| Crystal | Space group | Method | Result |
|---|---|---|---|
| SnCaBaO4 | Cmc21, orthorhombic | HSE06 | volume of the conventional unit cell 422.4 Å³; number of atoms in the cell 28 |
| AlGa3As3Sb | Pmm2, orthorhombic | GFN1-xTB (tight binding) | conventional cell volume 197.1 Å³; number of atoms in the cell 8 |
| Ag2PdBa | R-3m, rhombohedral | PET-OMat-S (machine-learned potential) | cell volume V (hexagonal axes, Z = 3) 324.2 Å³ |
| Sn2CoAu | P3m1, trigonal | PET-MAD-S 1.6 (machine-learned potential) | volume of the unit cell (Z = 3) 233.7 Å³ |
| TiTaCoNi | F-43m | r2SCAN | volume of the unit cell (16 atoms) 222.7 Å³ |
| In2FeNa3O6 | C2/m, monoclinic | r2SCAN+U | unit-cell volume 283.2 Å³; number of formula units Z 2 |
| Ni5Pd4 | I4/mmm, tetragonal | HISS | cell volume (18 atoms) 243.5 Å³ |
| Pt4BaSi4 | I4/m, tetragonal | r2SCAN | unit cell volume (Z = 2) 332.9 Å³ |
| NaPuBi2 | P4/mmm | HSE06 | volume of the conventional unit cell (4 atoms) 117.8 Å³; volume per atom 29.46 Å³ |
| Cu2As | P4/nmm, tetragonal | optB86b-vdW | cell volume V 85.14 Å³; number of formula units Z 2 |
| Lu2CuSe3Br | P3m1 | r2SCAN+rVV10 | volume of the conventional unit cell 172.8 Å³; number of formula units Z 1 |
| Al2Ga2As3Sb | Cm, monoclinic | PBEsol | unit cell volume 389.7 Å³; number of formula units Z 2 |
| NaSe3 | Imm2, orthorhombic | r2SCAN | conventional cell volume 213.7 Å³; number of atoms in the cell 8; volume per atom 26.72 Å³ |
| Mo2ScCsO8 | P-3m1, trigonal | r2SCAN | volume of the unit cell (Z = 1) 238.4 Å³ |
| Cd2SeTe | Pmn21 | Stillinger-Weber (force field) | unit-cell volume 245.6 Å³; number of formula units Z 2 |
| In5GaN6 | P-6m2, hexagonal | PET-OMat-S (machine-learned potential) | volume of the conventional unit cell 177.0 Å³; number of formula units Z 1; volume per atom 14.75 Å³ |
| PtSn2S3Te3 | P3m1, trigonal | rVV10 | unit cell volume (9 atoms) 234.8 Å³; volume per atom 26.09 Å³ |
| TiPtZn | Cmcm | HSE06 | volume of the conventional unit cell 184.3 Å³; number of atoms in the cell 12; volume per atom 15.36 Å³ |
| V2MoO8 | P1 | r2SCAN+rVV10 | volume of the unit cell 142.1 Å³; number of atoms in the cell 11; volume per atom 12.92 Å³ |
| Pd3Ta | P63/mmc, hexagonal | r2SCAN | unit cell volume (Z = 2) 121.7 Å³; volume per atom 15.22 Å³ |
| NaPF6 | Fm-3m | PBEsol | cell volume (Z = 4) 482.4 Å³ |
| CaGe3 | I4/mmm | r2SCAN+rVV10 | unit cell volume 654.0 Å³; number of formula units Z 8 |
| CsClF6 | R-3m, rhombohedral | HISS | cell volume V (hexagonal axes) 454.1 Å³; number of formula units Z 3; volume per atom 18.92 Å³ |
| CaNiSe2O6 | P21/c, monoclinic | r2SCAN+U | unit cell volume 252.0 Å³; number of atoms in the cell 20 |
| C15 Pt2Er | - | OFR2 | volume of the conventional unit cell (24 atoms) 432.2 Å³ |
| La5Te5S2 | C2/m | r2SCAN+rVV10 | unit cell volume (24 atoms) 797.0 Å³ |
| Au | Fm-3m | EAM (force field) | volume of the conventional unit cell 67.36 Å³; number of atoms in the cell 4 |
| CsS2O3 | C2, monoclinic | r2SCAN+rVV10 | volume of the unit cell (Z = 4) 524.2 Å³ |
| RbAgMnCl4 | P21/m | r2SCAN+U+rVV10 | unit-cell volume (Z = 2) 373.4 Å³ |
| Mg40Zn7SnN32 | Imm2 | r2SCANh | unit cell volume 1957 Å³; number of formula units Z 2; volume per atom 12.23 Å³ |
| Zn11La | I41/amd, tetragonal | r2SCAN | cell volume V (Z = 4) 757.0 Å³; volume per atom 15.77 Å³ |
| WMoO4 | P4/mmm, tetragonal | SevenNet-l3i5 (machine-learned potential) | unit cell volume 65.61 Å³; number of atoms in the cell 6 |